DFT results

Crystal & Symmetry & System & Theory & Remark & Result \\
\hline
anticotunnite Li₂O & - & - & r²SCAN & - & stiffness matrix element C44 20.6 GPa; stiffness matrix element C55 51.1 GPa; stiffness matrix element C66 66.9 GPa \\
Y5SiS4 & I4/m & - & r²SCAN & - & stiffness matrix element C11 195 GPa; stiffness matrix element C12 46.1 GPa; stiffness matrix element C13 27.1 GPa; stiffness matrix element C33 219 GPa; stiffness matrix element C44 40.7 GPa; stiffness matrix element C66 57.5 GPa \\
Na₂CaP₂S₆·8H₂O & C2/c & hydrogen monovacancy (VH), site 8f at 0.14 0.5 0.8, in equilibrium with the phases into which the crystal would decompose & r²SCAN+rVV10 with HSE06 band edges & - & defect formation energy of the +1 charge state for E_F at the valence band edge 0.78 eV; defect formation energy of the 0 charge state for E_F at the valence band edge 2.60 eV; defect formation energy of the -1 charge state for E_F at the valence band edge 3.78 eV \\
MnSc₂O₄ & Fd3̄m & - & r²SCAN+U & - & Θ_CW -33 K \\
Fm-3m Ac(111) on Fm-3m Cu(111), fit 2 & - & - & r²SCAN+rVV10 & - & work of interfacial separation 2.58 J/m²; minimum distance across the interface d_min 2.92 angstrom; work function of the film minus that of the substrate -1.74 eV \\
Ba₄Ir₂AuZn & P6̄m2 & - & r²SCAN & - & electronic DOS in a window of about ±0.2 eV centered on the Fermi energy 0.765 states/eV per atom \\
TaPd₅Al₄ & P4/mmm & - & r²SCAN & - & average net Bader charge per Ta atom 1.00 e; average net Bader charge per Pd atom -1.68 e; average net Bader charge per Al atom 1.85 e \\
SrIr₂P₂ & P3₂21 & - & r²SCAN & - & maximum phonon wavenumber 510 cm⁻¹; mean vibrational frequency 223 cm⁻¹; Debye temperature from the mean phonon frequency 427 K; maximum phonon gap 103 cm⁻¹; phonon zero-point energy E_ZP 41.4 meV/atom; specific heat at constant volume at 298 K 0.207 J/g·K \\
Mg₂AgGaSe₄ & I4̄2m & +3.38% shear strain between [100] and [001] & HLE17 & - & calculated band gap E_g 2.26 eV \\
Ge₃Si₂C & I4̄m2 & - & HSE06 & doubtful & calculated minimum direct energy gap 0.208 eV \\
MnInCrO₄ & Imma & - & r²SCAN with spin–orbit coupling & - & magnetocrystalline anisotropy constant 0.099 MJ/m³; magnetic anisotropy energy (MAE) 0.026 meV per magnetic atom \\
Y₄AlSe₂ & Cmcm & - & r²SCAN+rVV10 & - & free-carrier plasma energy without interband screening 2.14 eV; minimum principal-axis bare plasma energy ħω_p,min 1.55 eV; lowest bulk plasmon energy 13.58 eV; solar absorptance at zero transmittance 53 %; visible light transmission (VLT) through a 10 nm film 37 %; width of the hyperbolic frequency range 0.00 eV \\
(100)-oriented BaCaCdSb₂ surface & Cmc2₁ & 7.1 Å film & HSE06 & - & calculated minimum direct energy gap 0.812 eV \\
Sr₂MgBi₂ & Cmc2₁ & - & r²SCAN with spin–orbit coupling & - & r2SCAN+SOC band gap 0.54 eV \\
AgNb₃S₆ & P6₃/mcm & - & r²SCAN & - & B_0 62 GPa \\
IrBi₂ & Pnnm & - & r²SCAN+rVV10 & - & resistivity × MFP, worst axis 27.8 ×10⁻¹⁶ Ω m² \\